DFT results

crystal; space group; functional; resistivity times mean free path along worst axis [×10⁻¹⁶ Ω m²]; spin polarisation of current [%]
tetragonal FePd2Pt; P4/mmm; DFT-r2SCAN; 19.3; 12